Mo3C2P [R32]
functional: PBE
volume of the unit cell (hexagonal axes): 213.4 Å³
number of formula units Z: 3

CaHgGe [P63/mmc]
functional: PBEsol
volume of the unit cell (Z = 2): 141.9 Å³
volume per atom: 23.64 Å³

Sb4SeTe5 [P2/m]
functional: r²SCAN+D3(BJ)
volume of the unit cell (10 atoms): 318.5 Å³

FeRuPt4 [Cmmm]
functional: SevenNet-l3i5 (machine-learned potential)
volume of the unit cell: 177.8 Å³
number of formula units Z: 2

LaMnGaO5 [Pbam]
functional: r²SCAN+U
volume of the unit cell: 380.2 Å³
number of formula units Z: 4

Ge3As2Sb [C2/m]
functional: rev-vdW-DF2
volume of the unit cell (Z = 4): 600.4 Å³

VW2Al [P42/mmc]
functional: r2SCAN
volume of the unit cell: 118.8 Å³
number of atoms in the cell: 8
volume per atom: 14.85 Å³

CsRbH2Br4 [I422]
functional: r²SCAN0+SOC
volume of the unit cell: 524.9 Å³
number of formula units Z: 2

AlHg [P-6m2]
functional: PBE
volume of the unit cell: 42.91 Å³
number of atoms in the cell: 2

PmAl3 [P63/mmc]
functional: r2SCAN
volume of the unit cell: 165.4 Å³
number of formula units Z: 2

LaNaO2 [R-3m]
functional: PBEsol
volume of the unit cell (hexagonal axes): 237.7 Å³
number of atoms in the cell: 12

TaV2N3 [R32]
functional: r²SCAN+SOC
volume of the unit cell (hexagonal axes): 167.9 Å³
number of formula units Z: 3
volume per atom: 9.328 Å³

YNb2Fe9 [R-3m]
functional: r2SCAN
volume of the unit cell (hexagonal axes): 504.4 Å³
number of formula units Z: 3

CuGa2AsSe2 [I-4m2]
functional: r²SCAN+rVV10
volume of the unit cell (12 atoms): 262.4 Å³
volume per atom: 21.87 Å³

TaNbN2 [P-6]
functional: PET-OMat-S (machine-learned potential)
volume of the unit cell: 140.3 Å³
number of formula units Z: 3

MgAg2GeSe4 [I-4]
functional: r2SCAN
volume of the unit cell: 413.4 Å³
number of formula units Z: 2

Cs2NpI6 [Fm-3m]
functional: sX-LDA
volume of the unit cell (Z = 4): 1556 Å³

Cd2BiCl [R3m]
functional: RPBE
volume of the unit cell (hexagonal axes, 12 atoms): 478.1 Å³

MgHg3Se3Te [P3m1]
functional: LAK
volume of the unit cell: 254.5 Å³
number of formula units Z: 1
volume per atom: 31.81 Å³

Hf3Ge2 [P4/mbm]
functional: PBEsol
volume of the unit cell (Z = 2): 183.2 Å³

MgAl2Se4 [R-3m]
functional: PBEsol+D3
volume of the unit cell (hexagonal axes, Z = 3): 494.8 Å³
volume per atom: 23.56 Å³

YHg2 [P6/mmm]
functional: PBE
volume of the unit cell: 73.29 Å³
number of formula units Z: 1

SnAsSe3 [P63mc]
functional: r²SCAN+rVV10
volume of the unit cell (Z = 2): 244.7 Å³
volume per atom: 24.47 Å³

YSc5N4 [C2/m]
functional: PBEsol
volume of the unit cell (Z = 2): 290.8 Å³

CsAu [Fm-3m]
functional: HSE06
volume of the unit cell (8 atoms): 412.4 Å³
volume per atom: 51.55 Å³

GeSc2Te4 [I-4m2]
functional: PBE
volume of the unit cell (Z = 2): 408.3 Å³
volume per atom: 29.16 Å³

Cs2PdBr4 [I4/mmm]
functional: rev-vdW-DF2
volume of the unit cell (Z = 2): 574.5 Å³
volume per atom: 41.03 Å³

Sc3Sb2Te [P63/mmc]
functional: r2SCAN
volume of the unit cell: 307.6 Å³
number of formula units Z: 2
volume per atom: 25.63 Å³

Sn3CdO4 [C2/m]
functional: vdW-DF-C09
volume of the unit cell: 515.7 Å³
number of atoms in the cell: 32

Y3Ag2Al [P4/mmm]
functional: r²SCAN+rVV10
volume of the unit cell: 140.7 Å³
number of atoms in the cell: 6
volume per atom: 23.45 Å³

YIn2AlN4 [Pmm2]
functional: PET-OMat-S (machine-learned potential)
volume of the unit cell: 99.91 Å³
number of formula units Z: 1
volume per atom: 12.49 Å³

AlBNP [P-6m2]
functional: r²SCAN+D3(BJ)+SOC
volume of the unit cell: 59.02 Å³
number of atoms in the cell: 4
volume per atom: 14.75 Å³